We ran r²SCAN on LiMgTi$_{4}$V$_{2}$N$_{8}$ (C222, #21) and found that its total spin moment per formula unit is 0.00 μB. When TiSi$_{2}$N$_{4}$ (R$\bar{3}$m, #166) is calculated with r²SCAN, the total spin moment per formula unit is 0.00 μB.